GST124 in I-4m2 | PET-OMat-S (machine-learned potential) | unit-cell volume (14 atoms) 454.3 Å³
Sr4AgAu3P2Sb2 in Imm2 | PET-OMAD-S (machine-learned potential) | unit-cell volume (Z = 2) 601.1 Å³ | volume per atom 25.04 Å³
MoFe₂Pt₃ in P4/mmm | DFT-PBEsol | unit cell volume (Z = 1) 83.52 Å³
GdCuGe in P6₃/mmc | DFT-r2SCAN | unit cell volume 117.5 Å³ | number of atoms in the cell 6
LiAg₄Cu in Amm2 | PET-MAD-S 1.6 (machine-learned potential) | unit cell volume 192.2 Å³ | number of formula units Z 2
antifluorite potassium hexachloropalladate(IV) | r2SCAN+rVV10 | volume of the unit cell (36 atoms) 891.0 Å³
Mg₂Pd₅Al in Pbam | DFT-r2SCAN | cell volume V (16 atoms) 238.3 Å³
Mn₄Rh₂AlGe in I4mm | DFT-r2SCAN | unit cell volume (16 atoms) 224.6 Å³ | volume per atom 14.04 Å³
Ag₂CuSbS₄ in I-42m | DFT-PBEsol | volume of the conventional unit cell (16 atoms) 346.5 Å³
Pt2CuSn in Pmmn | DFT-r2SCAN | unit cell volume 124.6 Å³ | number of formula units Z 2 | volume per atom 15.58 Å³
ScNiC₂ in P4/nmm | DFT-HSE06 | unit cell volume 80.71 Å³ | number of formula units Z 2
SrPd₂Sb₂ in P4/nmm | DFT-r2SCAN | cell volume V (Z = 2) 234.6 Å³